r²SCAN predicts that Ti3NiC (Cmcm, #63) has a heat of formation of -0.60 eV/atom.
r2SCAN+rVV10 gives Cs2HgU3S8 (Cm, #8) a total DOS at the Fermi energy calculated with SOC of 0.22 per eV per atom.